NbNi4Ga (P-1) by PBEsol -> ω_max(Γ) of the simulation cell 305.9 cm^-1
ScBi₂AsSe₄Te₂ (Cm) by r²SCAN+D3(BJ) -> ω_max(Γ) of the simulation cell 246.7 cm^-1, excess enthalpy over a mechanical mixture of Cm ScAs₃Se₄Te₂ and Cm ScBi₃Se₄Te₂ 30.84 meV per atom
SrAlSiP₃ (P2₁) by r2SCAN -> ω_max(Γ) of the simulation cell 494.7 cm^-1
ordered Ba₀.₅Sr₀.₅Cu₂O₂ (I4̄m2) by rigid-ion Morse (force field) (remark: doubtful: it relaxed to a cell whose proportions differ from the given one's by over 8%) -> ω_max(Γ) of the simulation cell 663.5 cm^-1, excess enthalpy over a mechanical mixture of I41/amd BaCu₂O₂ and I41/amd SrCu₂O₂ 11.37 meV per atom
Zr4Ta (P-1) by PET-OMat-S (machine-learned potential) -> ω_max(Γ) of the simulation cell 153.9 cm^-1
ordered Ga₀.₇₅Al₀.₂₅As₀.₂₅P₀.₇₅ (Pmm2) by HISS+SOC -> ω_max(Γ) of the simulation cell 441.5 cm^-1